DFT results

[DFT-r2SCAN] Mg8In3 [P-1]: energy above hull = 15 meV/atom, cohesive energy = 2.00 eV/atom, states at Fermi level = 0.33 per eV per atom, unenhanced Sommerfeld coefficient = 8.5 mJ/(mol K²), density = 3.58 g/cm³
[PBEsol+DMFT] D022 VPd3 [I4/mmm], -2% biaxial strain in the (001) plane: electronic heat capacity coefficient γ = 15.032 mJ/(mol K²)